DFT results

CsRbCeBr<sub>6</sub> in #163 / r2SCAN+rVV10 / barycentre of the filled part of the Ce 4f band referenced to the valence band edge E<sub>v</sub> -0.63 eV / 4p-projected electron count per Br site in the occupied bands 5.4 / barycentre of the filled part of the Br 4p band referenced to the valence band edge E<sub>v</sub> -0.94 eV
In3Al2P3Sb2 in Cm, (010) surface, 4.2 Å film / hybrid DFT (HSE06) / calculated VBM–CBM gap 2.3 eV